{"compound": "VGa", "space_group": "Cmcm, orthorhombic", "method": "MACE-MPA-0 (machine-learned potential)", "conventional cell volume [Å³]": 113.2, "number of atoms in the cell": 8, "volume per atom [Å³]": 14.15}
{"compound": "TiNbGe4", "space_group": "F222, orthorhombic", "method": "PBE", "unit-cell volume (24 atoms) [Å³]": 390.9}
{"compound": "rutile MnF2", "method": "PBEsol", "unit-cell volume (6 atoms) [Å³]": 78.37, "volume per atom [Å³]": 13.06}
{"compound": "HfSnS4", "space_group": "P3m1", "method": "PBE+D3(BJ)", "cell volume (Z = 1) [Å³]": 133.4}
{"compound": "Pb2CdTeO6", "space_group": "C2/c, monoclinic", "method": "r2SCAN", "conventional cell volume [Å³]": 564.8, "number of formula units Z": 4}
{"compound": "NaLaTe2", "space_group": "R-3m, rhombohedral", "method": "PET-MAD-S 1.6 (machine-learned potential)", "unit-cell volume (hexagonal axes, Z = 3) [Å³]": 414.0, "volume per atom [Å³]": 34.50}
{"compound": "NbPtGe", "space_group": "P2_1/m, monoclinic", "method": "MACE-MPA-0 (machine-learned potential)", "cell volume [Å³]": 290.4, "number of formula units Z": 6}
{"compound": "Hf5Mn4Ag", "space_group": "P4/mmm, tetragonal", "method": "r2SCAN", "unit cell volume (Z = 1) [Å³]": 173.9, "volume per atom [Å³]": 17.39}
{"compound": "MoAl", "space_group": "P4/nmm", "method": "BLYP", "unit-cell volume (Z = 2) [Å³]": 63.88}
{"compound": "PbSnSeTe", "space_group": "R3m, rhombohedral", "method": "LDA", "cell volume (hexagonal axes, Z = 3) [Å³]": 344.6}
{"compound": "In5P4Sb", "space_group": "Imm2, orthorhombic", "method": "GFN1-xTB (tight binding)", "conventional cell volume (20 atoms) [Å³]": 556.5, "volume per atom [Å³]": 27.82}
{"compound": "TiBrCl", "space_group": "P4/nmm, tetragonal", "method": "PBE", "unit cell volume [Å³]": 135.6, "number of formula units Z": 2}